formula & space group & method & remark & magnetic moment [μB/formula unit] \\
\hline
Hg$_9$Cd$_{11}$Te$_4$S$_{16}$ & P$\bar{4}$, #81 & r²SCAN+rVV10 & - & 0.00 \\
ScFeSi & I4/mmm & r²SCAN & - & 2.08 \\
Cu2Se3 & Fdd2 & r²SCAN+rVV10 & - & 0.00 \\
Lu$_{16}$Cu$_{15}$MnO$_{48}$ & P1, #1 & r²SCAN+U & the magnetic order is undecided & 4.0 \\
Gd$_2$Pt$_7$SiP$_3$ & I$\bar{4}$m2, #119 & PBE+U & another spin order may be lower & 14.2 \\
Cs$_2$LiV$_3$F$_{12}$ & R$\bar{3}$m, #166 & PBE+U & - & 5.99 \\
Sr2CrRuO6 & Cmc21 & r²SCAN & - & 0.00 \\
Cu2SiTe3 & C2 & r²SCAN & - & 0.00 \\
VPt$_2$Te$_6$ & P$\bar{3}$m1, #164 & PBEsol+SOC & another spin order may be lower & 1.66 \\
CdZn$_2$InO$_4$ & I$\bar{4}$2m, #121 & r²SCAN & - & 0.00 \\
VS2 & R3m & r²SCAN+rVV10 & other calculations of this phase find no net moment & 0.98 \\
Rb$_2$(N$_3$)(OCN) & Fmm2, #42 & r²SCAN+rVV10 & - & 0.00 \\
SrLaVO$_4$ & C2, #5 & r²SCAN+U & - & 0.00 \\
CeBN & Cmcm, #63 & r²SCAN & the magnetic order is undecided & 0.00 \\
CoAg$_4$Sn & C2/m, #12 & LDA & another spin order may be lower & 1.35 \\
Nb$_6$SiS$_{14}$ & P1, #1 & r²SCAN+rVV10 & - & 0.00 \\
Fe$_2$O$_2$(TeO$_3$) & P2$_1$/c, #14 & r²SCAN+U & - & 0.00 \\
ZrTiGa$_2$ & P4/mmm, #123 & r²SCAN & - & 0.00 \\
Tl$_2$MoO$_4$ (thallium(I) molybdate) & P2$_1$2$_1$2$_1$, #19 & r²SCAN+rVV10 & - & 0.00 \\
Mn$_3$PtNi$_2$Sb$_3$ & P3m1, #156 & r²SCAN & - & 12.24 \\
KScSn$_2$O$_6$ & C2/m, #12 & r²SCAN & - & 0.00 \\
Re$_2$BeSi$_3$ & P4mm, #99 & r²SCAN & - & 0.00 \\
TiSnF$_8$ & Pc, #7 & r²SCAN+rVV10 & - & 0.00 \\
MgPa$_2$O$_6$ & Immm, #71 & r²SCAN+U & - & 0.00 \\
kotulskite (PdTe) & P63/mmc & revTPSS & - & 0.00 \\
CrIr$_5$ & Cmmm, #65 & r²SCAN & doubtful: two programs disagree under PBEsol & 1.12 \\
Nb3Au2 & I4/mmm & r²SCAN & - & 0.00 \\
TaW & Fd$\bar{3}$m, #227 & BEEF-vdW & - & 0.00 \\
La$_2$NiO$_5$ & C2/c, #15 & r²SCAN & - & 0.00 \\
KIrS$_2$ & R$\bar{3}$m, #166 & r²SCAN & - & 0.00 \\
NiPd$_5$Ag$_2$ & P2/m, #10 & optB86b-vdW+SOC & another spin order may be lower & 1.82 \\
Zn2GeO4 & Imma & r²SCAN & - & 0.00 \\